Simulation summary

YAgSn (F-43m)
functional: DFT (r2SCAN)
unit cell volume: 302.3 Å³
number of atoms in the cell: 12

cadmium zinc telluride (CdZnTe2) (R3m)
functional: DFT (PBE)
conventional cell volume (hexagonal axes): 390.8 Å³
number of formula units Z: 3

Zr4C3O (Cmmm)
functional: DFT (r2SCAN)
volume of the unit cell: 205.3 Å³
number of formula units Z: 2

indium gallium aluminum phosphide (InGaAl3P5) (R3m)
functional: DFT (LDA)
cell volume V (hexagonal axes): 626.4 Å³
number of atoms in the cell: 30
volume per atom: 20.88 Å³

intermetallic SrNiCu3 (Cmcm)
functional: DFT (r2SCAN)
cell volume (20 atoms): 321.2 Å³

Sc3ZrO (Cm)
functional: DFT (PBEsol)
volume of the unit cell: 369.1 Å³
number of atoms in the cell: 20

Li2SO4·H2O (P21)
functional: r2SCAN+D4
cell volume (Z = 2): 200.4 Å³

rutile GeO2
functional: PET-OMat-S (machine-learned potential)
unit cell volume: 58.56 Å³
number of formula units Z: 2

Ag1 Cr1 Cu1 Fe1 O4 (Pmm2)
functional: r2SCAN+U
volume of the conventional unit cell: 187.2 Å³
number of atoms in the cell: 16

intermetallic TiMo (Pm-3m)
functional: DFT (PBEsol)
unit-cell volume: 30.52 Å³
number of formula units Z: 1

AgCuCdSnS4 (I-4)
functional: DFT (PBEsol)
unit cell volume (16 atoms): 355.1 Å³

cobalt nickel silicide (CoNi4Si5) (Cmmm)
functional: DFT (PBEsol)
unit cell volume (20 atoms): 217.1 Å³